First-principles data

compound & space group & functional & result \\
\hline
MnPd3 & P63/mmc & DFT-PBE & unit cell volume (8 atoms) 121.0 Å³ \\
rhombohedral TlBiF$_4$ & R-3m, no. 166 & SevenNet-l3i5 (machine-learned potential) & unit cell volume (hexagonal axes, 18 atoms) 347.7 Å³; volume per atom 19.32 Å³ \\